Simulation summary

[hybrid DFT (HSE06)] Li2NaO4V (space group I-42m, no. 121): computed least direct gap = 5.55 eV
[hybrid DFT (HSE06)] KNO2W (space group Pbcm, no. 57): computed least direct gap = 3.79 eV
[hybrid DFT (HSE06)] CaPbF6 (space group Fm-3m): computed least direct gap = 6.12 eV, density = 3.73 g/cm³, energy above competing phases = -62 meV/atom
[hybrid DFT (HSE06)] cubic perovskite NaO3Sb: computed least direct gap = 2.69 eV, density = 5.42 g/cm³, energy above competing phases = 138 meV/atom [experiment: NaO3Sb (brizziite, R-3): density 4.82 g/cm³ (specific gravity); NaO3Sb (ilmenite, R-3): band gap 3.6 eV]